DFT results

Y2C (R-3m), -3% uniaxial strain along [0001] by DFT-r2SCAN (remark: doubtful) -> (ρλ)_c 46.35 10⁻¹⁶ Ω m²
lithium nickel oxide LiNi3O4 (No. 71) by r2SCAN+U -> mass density 5.82 g/cc, energy relative to the most stable decomposition products 9 meV per atom, total DOS at the Fermi energy 0.06 per eV per atom
potassium platinum arsenide K2PtAs2 (No. 63) by DFT-r2SCAN -> mass density 4.65 g/cc, energy relative to the most stable decomposition products 0 meV per atom, cohesive energy (E_coh) 3.25 eV atom⁻¹
HgKSbSe3 (No. 14) by r2SCAN+rVV10 -> volume per atom 29.6 Å³/atom